formula; symmetry; case; functional; remark; result
Al3Cu2Ru; P4/mmm; -; HSE06; without LO-TO splitting; maximum zone-center phonon frequency (no LO-TO splitting) 408 cm^-1
P213 FeSi(110)/P42/nmc HfO2(100) stack; -; -; r²SCAN+rVV10; -; "work of interfacial separation 1.56 J/m^2; smallest cross-interface atomic separation 1.71 Å; interface dipole potential 2.14 eV"
F5OTl2W; I4mm; -; r²SCAN+U+rVV10 shifted to the HSE06 gap; -; "n(E ⊥ c) at 589 nm 1.85; index of refraction along c at a wavelength of 589 nm 1.96"
AgCu3O2; R-3m; Mg substituting for Cu, in the growth that favours it most; r²SCAN with HSE06 band edges; further charges may be stable; "E_f(q = +1, EF = E_VBM) 1.54 eV; E_f(q = 0, EF = E_VBM) 3.34 eV"
Al4OSi6Sr10; Immm; -; r²SCAN; -; "Vzz at the Al nucleus 2.53 ×10²¹ V/m²; ηQ(Al) 0.19; magnitude of the Al quadrupole coupling constant 8.98 MHz; highest NQR transition frequency for Al 2.67 MHz; Vzz at the O nucleus 4.43 ×10²¹ V/m²; ηQ(O) 0.69"
S2Y; C2/m; -; r²SCAN+D3(BJ); -; static dielectric constant ε0 11.0
O9Pb3Sc4; R3; -; SevenNet-0+D3(BJ) (machine-learned potential); -; minimum optical phonon frequency ω_min at the Γ point (imaginary modes negative) -41.14 cm^-1
Ca2LaTaO6; C2/m; -; HSE06; -; theoretical electronic band gap 4.96 eV
CeCoGeH; P4/nmm; -; r²SCAN; -; "cohesive energy 4.35 eV atom⁻¹; ρ 7.37 g/cc"
BaCd2O3; P-3m1; -; LDA; -; electron effective mass 0.23 m0
LiThAlSi2; I-4m2; -; r²SCAN; -; "ħω_p (intraband, unscreened) 4.83 eV; minimum unscreened ħω_p over polarizations 3.73 eV; lowest-energy plasmon 15.19 eV; plasmonic quality factor −ε1/ε2 at 633 nm 0.39; absorptance averaged over the solar spectrum in the opaque limit 39 %; visible transmittance T_vis at a film thickness of 10 nm 27 %"
B2LaNi2; C2/c; -; MACE-MPA-0 (machine-learned potential); -; cell volume per atom 13.1 Å^3/atom
Ir2LaTaZr; I-4m2; -; r²SCAN; -; "ε2 at 0.5 eV excluding the intraband (Drude) term 33; ε2 at 0.75 eV excluding the intraband (Drude) term 30; ε2 at 1 eV excluding the intraband (Drude) term 23; ε2 at 1.25 eV excluding the intraband (Drude) term 23; ε2 at 1.5 eV excluding the intraband (Drude) term 21; ε2 at 2 eV excluding the intraband (Drude) term 21"
CoMoTaTi; F-43m; -; r²SCAN; -; "λ_dip (reflectance) 630 nm; R at the reflectance dip 57 %"
Ba2InSe4; P-1; -; r²SCAN+rVV10; -; "Bader partial charge averaged over Ba sites 1.47 e; Bader partial charge averaged over In sites 1.10 e; Bader partial charge averaged over Se sites -1.01 e"
Y4AuS2; Cmcm; -; r²SCAN; -; interstitial electron count per f.u. 0.16
Cs3ScF6; P21/c; -; r²SCAN; -; "Vzz at the Sc nucleus 0.33 ×10²¹ V/m²; ηQ(Sc) 0.48; magnitude of the Sc quadrupole coupling constant 1.74 MHz; highest NQR transition frequency for Sc 0.364 MHz"
AgCrF6Ni; P-31c; -; r²SCAN+U; -; "Curie point 1.5 K; mean-field critical temperature 2.6 K; TCW -2.1 K; width of the magnon spectrum 0.58 meV; spin-wave stiffness 3.9 meV Å²; exchange stiffness 0.01 pJ/m"
Ag2AsPSr2; P-6m2; at 1 GPa; HSE06; -; theoretical smallest direct gap 0.642 eV
CrTi2NbN4; C2/m; -; PBEsol; -; cell volume per atom 9.4 Å^3/atom
AuNi2Si4; R-3m; -; r²SCAN; -; "ε2 at 3 eV excluding the intraband (Drude) term 19; ε2 at 5 eV excluding the intraband (Drude) term 9.1"
Cs2Pt3Te4; Fmmm; -; PET-MAD-S 1.6 (machine-learned potential); -; minimum optical phonon frequency ω_min at the Γ point (imaginary modes negative) 34.20 cm^-1
AgK2Sb; Cmcm; electron transport; r²SCAN+SOC; -; "highest power factor normalised by the relaxation time at 300 K with a Seebeck coefficient of magnitude no less than 100 microvolts per K 3.7 ×10¹⁰ W/(m K² s); highest power factor normalised by the relaxation time at 600 K with a Seebeck coefficient of magnitude no less than 100 microvolts per K 12 ×10¹⁰ W/(m K² s)"
LiNa3O5W; P-1; -; r²SCAN; without LO-TO splitting; maximum zone-center phonon frequency (no LO-TO splitting) 825 cm^-1